At the r²SCAN+SOC level, trigonal MoSSe (space group P-3m1, no. 164) (remark: The undoped crystal's own electrons and holes change the coefficient by 10 μV/K or more up to 10¹⁹ per cm³ at 900 K, and the second set's often at heavier doping and lower temperature too. Those values hang on the gap, and on giving electrons and holes the same relaxation time. r2SCAN usually makes a gap too narrow. HSE06 gives these bands a gap of 1.29 eV) shows an intrinsic Seebeck coefficient along the a axis at 600 K of -57 μV/K, an intrinsic Seebeck coefficient along the a axis at 900 K of -16 μV/K, a thermoelectric power of the undoped crystal parallel to the c axis at 600 K of -705 μV/K and a thermoelectric power of the undoped crystal parallel to the c axis at 900 K of -576 μV/K.
According to r²SCAN with HSE06 band edges, O on Se's site in Ag2PSe3 (space group P212121) (site 4a at 0.24 0.2 0.79, in the growth that favours it most) has a formation energy at the VBM for charge state 0 of 0.80 eV, a formation energy at the VBM for charge state -1 of 2.36 eV and a formation energy at the VBM for charge state -2 of 3.59 eV.
According to r²SCAN+rVV10, monoclinic C8H12MgN2O8 (space group P21/c, no. 14) has an energy separation between the two highest valence bands of 0.06 eV.
At the DFT (r2SCAN) level, orthorhombic Ti3Zn5 intermetallic (space group Cmmm, no. 65) shows a worst-axis ρ_0λ of 27.7 ×10⁻¹⁶ Ω m².
According to r²SCAN with HSE06 band edges, P-site Si in monoclinic PRhSb (space group P21/c, no. 14) (at the chemical potential limit most favorable to the defect) has a formation energy at the VBM for charge state 0 of 1.08 eV and a formation energy at the VBM for charge state -1 of 1.08 eV.
According to r²SCAN+SOC, n-type conduction in orthorhombic gallium tin oxide (Ga2SnO4) (space group Ama2, no. 40) has a peak relaxation-time-normalized power factor at 300 K of 17 ×10¹⁰ W/(m K² s), a peak relaxation-time-normalized power factor at 600 K of 37 ×10¹⁰ W/(m K² s) and a peak relaxation-time-normalized power factor at 900 K of 47 ×10¹⁰ W/(m K² s).
At the DFT (r2SCAN) level, orthorhombic titanium gallium silicide (TiGa3Si2) (space group Imm2, no. 44) shows a ρ_calc of 5.10 g cm⁻³, a signed distance to the hull of all other phases (positive above) of 35 meV per atom, a cohesion energy of 4.00 eV per atom and a D(E_F) of 0.24 per eV per atom.
According to DFT (r2SCAN), rhombohedral SrCaAu4Zn2 intermetallic (space group R-3m, no. 166) has a mean net atomic charge of Sr from Bader analysis of 1.44 e, a mean net atomic charge of Ca from Bader analysis of 1.46 e, a mean net atomic charge of Au from Bader analysis of -0.93 e and a mean net atomic charge of Zn from Bader analysis of 0.40 e.